DFT results

[r²SCAN] zinc blende CdS (F-43m): unit cell volume = 202.4 Å³, number of atoms in the cell = 8
[LAK] cubic ordered Mg2Sn0.5Si0.5O4 (F-43m): cell volume (56 atoms) = 583.8 Å³, volume per atom = 10.42 Å³
[DFT-LDA] WTiO4 (Cmmm): unit cell volume = 125.8 Å³, number of atoms in the cell = 12
[r2SCAN+rVV10] orthorhombic K2CuP (Cmcm): unit cell volume (16 atoms) = 406.9 Å³
[PET-OMAD-S (machine-learned potential)] tetragonal YMo4N5 (P4/mmm): unit-cell volume = 176.8 Å³, number of formula units Z = 1
[r²SCAN] monoclinic ordered Mg0.5Cd0.25Zn0.25O (Cm): unit-cell volume = 205.6 Å³, number of atoms in the cell = 16
[r2SCAN+D3(BJ)] monoclinic ordered Ga0.5Al0.5Sb (Cm): cell volume V = 690.7 Å³, number of atoms in the cell = 24
[GGA-PBEsol] WAu3Ni (C2/c): unit cell volume = 307.4 Å³, number of formula units Z = 4
[HSE] monoclinic NiPtPd8Bi2 (C2/m): unit cell volume (Z = 2) = 383.2 Å³, volume per atom = 15.97 Å³
[SevenNet-l3i5 (machine-learned potential)] Ca4AlGa3O10 (Fmm2): unit cell volume = 901.6 Å³, number of atoms in the cell = 72
[r²SCAN] RbFeSe2 (C2/c): unit cell volume = 484.6 Å³, number of atoms in the cell = 16
[PET-OMAD-S (machine-learned potential)] tetragonal MgZn4Se5 (I-4): cell volume = 462.0 Å³, number of formula units Z = 2
[r2SCAN+rVV10] Nd2SbTe3 (P21/m): unit cell volume (12 atoms) = 361.8 Å³
[PET-OMat-S (machine-learned potential)] TiMo3 (Immm): unit cell volume = 125.6 Å³, number of formula units Z = 2
[DFT-LDA] tetragonal Sn4ZnSe5 (I4): volume of the unit cell = 489.1 Å³, number of formula units Z = 2, volume per atom = 24.46 Å³
[B1WC] Rb3CrH6 (Fm-3m): conventional cell volume = 665.4 Å³, number of atoms in the cell = 40, volume per atom = 16.64 Å³
[r²SCAN] Ho4PdGa12 (Im-3m): volume of the unit cell (Z = 2) = 620.8 Å³
[HSE] rhombohedral Mg3Pt2Sn2 (R-3m): unit cell volume (hexagonal axes, 21 atoms) = 401.5 Å³
[GFN1-xTB (tight binding)] rhombohedral Ge3Si7 (R3m): unit cell volume (hexagonal axes) = 677.9 Å³, number of formula units Z = 3, volume per atom = 22.60 Å³
[PET-OMAD-S (machine-learned potential)] orthorhombic ScIn3AlN5 (Imm2): volume of the unit cell = 282.5 Å³, number of formula units Z = 2
[DFT-LDA] monoclinic MoW6 (C2/m): cell volume V = 216.0 Å³, number of formula units Z = 2
[r²SCAN] orthorhombic K2Ag2SnSe4 (Ibam): unit cell volume = 1026 Å³, number of atoms in the cell = 36, volume per atom = 28.50 Å³
[GGA-PBE] orthorhombic ordered In0.5Ga0.5Se0.5Te0.5 (Fmmm): unit cell volume (32 atoms) = 934.4 Å³
[MS-B86bl] hexagonal ZrSi2 (P6222): unit-cell volume (9 atoms) = 149.4 Å³, volume per atom = 16.60 Å³